{"formula": "KY3F10", "sg": "Fm-3m", "xc": "DFT (r2SCAN)", "unit cell volume (Z = 8) [Å³]": 1537}
{"formula": "Cs2Se4S", "sg": "P-1", "xc": "r²SCAN+rVV10", "unit cell volume [Å³]": 471.9, "number of atoms in the cell": 14, "volume per atom [Å³]": 33.71}
{"formula": "La3Si2N3O4", "sg": "Immm", "xc": "MACE-MPA-0 (machine-learned potential)", "volume of the unit cell [Å³]": 290.4, "number of atoms in the cell": 24}
{"formula": "Pd3Zn2O8", "sg": "C2/m", "xc": "MACE-MPA-0 (machine-learned potential)", "cell volume [Å³]": 305.9, "number of atoms in the cell": 26, "volume per atom [Å³]": 11.77}
{"formula": "C2H3N2S2", "sg": "P1", "xc": "r²SCAN+D3", "volume of the unit cell (18 atoms) [Å³]": 252.2}
{"formula": "ordered In0.5Ga0.5N", "sg": "Pmmn", "xc": "PET-OMat-S (machine-learned potential)", "unit cell volume (8 atoms) [Å³]": 107.0}
{"formula": "Zr4InSiC2", "sg": "P-6m2", "xc": "r²SCAN+D3(BJ)", "conventional cell volume (8 atoms) [Å³]": 136.6}
{"formula": "YTaO4", "sg": "P-4m2", "xc": "SevenNet-l3i5 (machine-learned potential)", "conventional cell volume (Z = 1) [Å³]": 69.73}
{"formula": "In3AlN2As2", "sg": "C2", "xc": "DFT (LDA)", "unit-cell volume [Å³]": 304.1, "number of formula units Z": 2, "volume per atom [Å³]": 19.01}
{"formula": "YNi2B2C", "sg": "I4/mmm", "xc": "PBE0", "unit-cell volume [Å³]": 127.4, "number of atoms in the cell": 12, "volume per atom [Å³]": 10.62}
{"formula": "Sc2HfPd", "sg": "P4/mmm", "xc": "PET-OMat-S (machine-learned potential)", "conventional cell volume (4 atoms) [Å³]": 82.27}
{"formula": "sellaite (MgF2)", "xc": "rVV10", "unit cell volume [Å³]": 67.14, "number of formula units Z": 2}
{"formula": "Cu14Sc14O37", "sg": "P1", "xc": "DFT (r2SCAN)", "cell volume V (130 atoms) [Å³]": 1495}
{"formula": "HfCl4", "sg": "P2/c", "xc": "PBE+D3(BJ)", "conventional cell volume [Å³]": 274.3, "number of formula units Z": 2}
{"formula": "PtPdGeSi", "sg": "Pmn21", "xc": "HSEsol+SOC", "volume of the unit cell (Z = 2) [Å³]": 120.8}
{"formula": "Rb2SeI6", "sg": "Fm-3m", "xc": "SCAN", "volume of the conventional unit cell (Z = 4) [Å³]": 1499, "volume per atom [Å³]": 41.65}
{"formula": "BaScSnF", "sg": "P4/nmm", "xc": "DFT (r2SCAN)", "volume of the unit cell (8 atoms) [Å³]": 221.6, "volume per atom [Å³]": 27.70}
{"formula": "Li2CaSnS4", "sg": "I-42m", "xc": "r²SCAN+rVV10", "unit cell volume [Å³]": 336.2, "number of formula units Z": 2, "volume per atom [Å³]": 21.01}
{"formula": "PbI4", "sg": "I-42m", "xc": "PBEsol+D3(BJ)", "unit cell volume (Z = 2) [Å³]": 389.3}
{"formula": "RbNaTeBr4Cl2", "sg": "C2", "xc": "HSE12", "unit cell volume (18 atoms) [Å³]": 681.5, "volume per atom [Å³]": 37.86}
{"formula": "LiGaCO4", "sg": "Pnma", "xc": "DFT (PBEsol)", "unit cell volume [Å³]": 233.2, "number of atoms in the cell": 28}
{"formula": "Li2CuSb", "sg": "Fm-3m", "xc": "DFT (PBEsol)", "volume of the unit cell (16 atoms) [Å³]": 244.1}
{"formula": "ordered Ta0.6Nb0.4C", "sg": "C2/m", "xc": "PET-OMAD-S (machine-learned potential)", "volume of the conventional unit cell (20 atoms) [Å³]": 219.6, "volume per atom [Å³]": 10.98}
{"formula": "CrCl2I", "sg": "Cmcm", "xc": "DFT (LDA)", "remark": "not the ground state", "cell volume (Z = 4) [Å³]": 406.1}
{"formula": "Ca6Nb34C39", "sg": "I4/m", "xc": "DFT (r2SCAN)", "volume of the conventional unit cell [Å³]": 1863, "number of formula units Z": 2}
{"formula": "rock-salt VC", "xc": "DFT (r2SCAN)", "cell volume V [Å³]": 71.20, "number of atoms in the cell": 8}
{"formula": "Ti3Ni", "sg": "Pm-3n", "xc": "DFT (PBEsol)", "conventional cell volume [Å³]": 115.8, "number of atoms in the cell": 8, "volume per atom [Å³]": 14.48}
{"formula": "Cu3Au-type La3In", "xc": "DFT (PBEsol)", "unit cell volume (Z = 1) [Å³]": 122.4}
{"formula": "Ru2CuNi", "sg": "P3m1", "xc": "MACE-MPA-0 (machine-learned potential)", "cell volume (Z = 1) [Å³]": 51.34}
{"formula": "ScBi2FeO6", "sg": "R3", "xc": "SevenNet-l3i5 (machine-learned potential)", "unit cell volume (hexagonal axes, 30 atoms) [Å³]": 403.4}
{"formula": "Mg2Y2O5", "sg": "P6_3/mmc", "xc": "MACE-MPA-0 (machine-learned potential)", "unit-cell volume [Å³]": 264.0, "number of formula units Z": 2}
{"formula": "Rb2Cd2SSe2", "sg": "C2/m", "xc": "hybrid DFT (HSE06)", "unit cell volume (Z = 2) [Å³]": 448.4, "volume per atom [Å³]": 32.03}